Calculations on indium gallium zinc silicon oxide glass (In0.55Ga0.17Zn0.17Si0.11O1.47) with r2SCAN+rVV10 (remark: a learned potential made the glass) yield a Cahill-Pohl minimum thermal conductivity at 300 K of 0.93 W/m·K, a Cahill-Pohl lower limit to the thermal conductivity at high T of 1.0 W/m·K, a longitudinal wave velocity of 5.11 km/s and a shear wave speed of 2.54 km/s.
With r2SCAN+rVV10, we obtain for Se-As glass (41 at.% As, balance Se) (remark: a learned potential made the glass; its conductivities tend to be high) a Cahill-Pohl minimum thermal conductivity at 300 K of 0.26 W/m·K, a Cahill-Pohl lower limit to the thermal conductivity at high T of 0.27 W/m·K, a longitudinal wave velocity of 2.17 km/s and a shear wave speed of 1.15 km/s.
Calculations on Si35.6Zr1.9O37.5N25 glass with r2SCAN+rVV10 (remark: a learned potential made the glass; the cells have voids) yield a Cahill-Pohl minimum thermal conductivity at 300 K of 1.2 W/m·K, a Cahill-Pohl lower limit to the thermal conductivity at high T of 1.5 W/m·K, a longitudinal wave velocity of 7.26 km/s and a shear wave speed of 4.23 km/s.
With r2SCAN+rVV10, we obtain for amorphous Zn65Al14Si13Sn8 oxide (remark: a learned potential made the glass) a Cahill-Pohl minimum thermal conductivity at 300 K of 1.0 W/m·K, a Cahill-Pohl lower limit to the thermal conductivity at high T of 1.2 W/m·K, a longitudinal wave velocity of 5.53 km/s and a shear wave speed of 2.81 km/s.
Calculations on S-Sb-Ge glass (33 at.% Sb and 32 at.% Ge, balance S) with r2SCAN+rVV10 (remark: a learned potential made the glass; its conductivities tend to be high) yield a Cahill-Pohl minimum thermal conductivity at 300 K of 0.38 W/m·K, a Cahill-Pohl lower limit to the thermal conductivity at high T of 0.39 W/m·K, a longitudinal wave velocity of 2.94 km/s and a shear wave speed of 1.66 km/s.
Calculations on silicon lanthanum niobium aluminum oxide glass (Si0.43La0.24Nb0.19Al0.14O1.905) with r2SCAN+rVV10 (remark: a learned potential made the glass) yield a Cahill-Pohl minimum thermal conductivity at 300 K of 0.89 W/m·K, a Cahill-Pohl lower limit to the thermal conductivity at high T of 0.99 W/m·K, a longitudinal wave velocity of 5.01 km/s and a shear wave speed of 2.65 km/s.
Calculations on indium zinc germanium tin oxide glass (In0.35Zn0.25Ge0.21Sn0.19O1.575) with r2SCAN+rVV10 (remark: a learned potential made the glass) yield a Cahill-Pohl minimum thermal conductivity at 300 K of 0.92 W/m·K, a Cahill-Pohl lower limit to the thermal conductivity at high T of 1.0 W/m·K, a longitudinal wave velocity of 5.00 km/s and a shear wave speed of 2.56 km/s.
With r2SCAN+rVV10, we obtain for 60.2Ta$_2$O$_5$·25Al$_2$O$_3$·14.8TiO$_2$ glass (remark: a learned potential made the glass) a Cahill-Pohl minimum thermal conductivity at 300 K of 0.87 W/m·K, a Cahill-Pohl lower limit to the thermal conductivity at high T of 0.96 W/m·K, a longitudinal wave velocity of 4.53 km/s and a shear wave speed of 2.50 km/s.
Calculations on tantalum yttrium titanium oxide glass (Ta0.64Y0.31Ti0.05O2.165) with r2SCAN+rVV10 (remark: a learned potential made the glass) yield a Cahill-Pohl minimum thermal conductivity at 300 K of 0.79 W/m·K, a Cahill-Pohl lower limit to the thermal conductivity at high T of 0.85 W/m·K, a longitudinal wave velocity of 4.24 km/s and a shear wave speed of 2.26 km/s.
With r2SCAN+rVV10, we obtain for tin zinc gallium oxide glass (Sn0.41Zn0.39Ga0.2O1.51) (remark: a learned potential made the glass) a Cahill-Pohl minimum thermal conductivity at 300 K of 0.98 W/m·K, a Cahill-Pohl lower limit to the thermal conductivity at high T of 1.1 W/m·K, a longitudinal wave velocity of 5.27 km/s and a shear wave speed of 2.69 km/s.
Calculations on amorphous In11Sn7Se82 with r2SCAN+rVV10 (remark: a learned potential made the glass; its conductivities tend to be high) yield a Cahill-Pohl minimum thermal conductivity at 300 K of 0.28 W/m·K, a Cahill-Pohl lower limit to the thermal conductivity at high T of 0.28 W/m·K, a longitudinal wave velocity of 2.33 km/s and a shear wave speed of 1.25 km/s.
Calculations on Sb-Se-Te glass (35 at.% Se and 30 at.% Te, balance Sb) with r2SCAN+rVV10 (remark: a learned potential made the glass; its conductivities tend to be high) yield a Cahill-Pohl minimum thermal conductivity at 300 K of 0.24 W/m·K, a Cahill-Pohl lower limit to the thermal conductivity at high T of 0.25 W/m·K, a longitudinal wave velocity of 2.21 km/s and a shear wave speed of 1.16 km/s.